Formula	Space group	System	Theory	Remark	ΔH$_f$ [eV/atom]
SrSc2In3	P4/mmm	-	HSE06 hybrid DFT	doubtful: it includes the strain energy of another functional's geometry	-0.5
tetragonal ZrNiP (zirconium nickel phosphide)	I4$_1$md, tetragonal	-	r²SCAN+rVV10	-	-1.3
monoclinic Nb$_7$C$_2$ (niobium carbide)	P2$_1$, monoclinic	-	r2SCAN meta-GGA	-	-0.4
rhombohedral Ta$_2$NSe	R-3m, rhombohedral	NM calculation	r2SCAN meta-GGA	-	-0.9
Ni7UO2(BO4)2(BO3)2	Pnnm	-	r²SCAN+U	-	-2.0
stillwellite-type LaGeBO$_5$	P3$_1$, trigonal	-	r2SCAN meta-GGA	-	-2.8
SrMgPtGe2	I-4m2	-	WC	doubtful: it includes the strain energy of another functional's geometry	-0.7
La5MnPb3	Pbcm	-	r2SCAN meta-GGA	-	-0.6
IrCuAl4	R-3m	-	DFT (PBEsol)	-	-0.4
rhombohedral AuScS$_2$ (gold scandium sulfide)	R-3m, rhombohedral	-	PET-OMAD-S (machine-learned potential)	-	-1.2
orthorhombic ScCoSi (scandium cobalt silicide)	Pnma, orthorhombic	-	r²SCAN+rVV10	-	-0.8
Ti2NbMoCo4Al4	Cm	-	DFT (PBEsol)	-	-0.3
orthorhombic Y$_3$Si (yttrium silicide)	Pnma, orthorhombic	-	r2SCAN meta-GGA	-	-0.5
cubic intermetallic VRuIr$_6$	P4$_3$32, cubic	-	r2SCAN meta-GGA	-	-0.2
tetragonal intermetallic HfTaGa	P4/nmm, tetragonal	-	SevenNet-l3i5 (machine-learned potential)	-	-0.3
trigonal Li$_2$ZrF$_6$	-	-	vdW-DF3-opt2	-	-3.6
monoclinic BaSbAsP	Cm, monoclinic	-	HSE06 hybrid DFT	-	-0.7
Cs2UTeI5	I4mm	-	r²SCAN+U	-	-1.3
tetragonal InMo$_4$O$_6$ (indium molybdenum oxide)	P4/mbm, tetragonal	-	r2SCAN meta-GGA	-	-1.7
orthorhombic LaY$_3$C$_8$ (lanthanum yttrium carbide)	Immm, orthorhombic	-	DFT (PBEsol)	-	-0.2
LiVF3	R3c	-	r²SCAN+U	-	-3.0
orthorhombic Zr$_5$GeBi$_2$	Pbam, orthorhombic	-	r2SCAN meta-GGA	-	-0.5
monoclinic Na$_3$ScRh$_2$O$_6$ (sodium scandium rhodium oxide)	C2/m, monoclinic	-	r2SCAN meta-GGA	-	-1.9
rhombohedral Cs$_2$SrCu$_2$H$_6$ (cesium strontium copper hydride)	R-3m, rhombohedral	-	r2SCAN meta-GGA	-	-0.2
monoclinic Cu$_4$NiGa$_3$Te$_8$ (copper nickel gallium telluride)	P2, monoclinic	-	r2SCAN meta-GGA	-	-0.2
monoclinic BaAgBiTe$_3$ (barium silver bismuth telluride)	P2$_1$/m, monoclinic	-	r²SCAN+rVV10	-	-0.8
Zr3TiBi2Sb2	P3m1	-	DFT-LDA	-	-0.5
tetragonal intermetallic CaAgGa$_3$	I-4m2, tetragonal	-	r2SCAN meta-GGA	-	-0.4
tetragonal HfZrPd$_2$Ag$_2$In$_2$	P-4m2, tetragonal	-	r2SCAN meta-GGA	-	-0.4
rhombohedral Cd$_2$Zn$_3$S$_4$Te	R3m, rhombohedral	-	DFT (PBEsol)	-	-0.6
trigonal NaLi$_{11}$Cu$_5$AuSn$_6$	P3m1, trigonal	-	r²SCAN+rVV10	-	-0.3
Hg8SSe7	P3m1	-	DFT (PBEsol)	-	-0.2